SrBiAs [P21/m, no. 11] by r2SCAN+rVV10 -> energy above hull 39 meV/atom, cohesive energy 3.34 eV/atom, states at Fermi level 0.35 per eV per atom, unenhanced Sommerfeld coefficient 2.49 mJ/(mol K²), density 6.83 g/cm³, formation energy with spin-orbit coupling -0.831 eV/atom
Ti5NbSn2 [I4/mmm, no. 139] by r2SCAN meta-GGA -> energy above hull 40 meV/atom, cohesive energy 4.86 eV/atom, states at Fermi level 0.71 per eV per atom, unenhanced Sommerfeld coefficient 13.44 mJ/(mol K²), density 6.56 g/cm³, formation energy with spin-orbit coupling -0.312 eV/atom
MoMnCo21B6 [F-43m, no. 216] by r2SCAN meta-GGA -> energy above hull 35 meV/atom, cohesive energy 5.13 eV/atom, states at Fermi level 0.68 per eV per atom, unenhanced Sommerfeld coefficient 46.7 mJ/(mol K²), density 8.56 g/cm³
YMg2In [P4/mmm, no. 123] by r2SCAN meta-GGA -> energy above hull 44 meV/atom, cohesive energy 2.83 eV/atom, states at Fermi level 0.50 per eV per atom, unenhanced Sommerfeld coefficient 4.68 mJ/(mol K²), density 4.30 g/cm³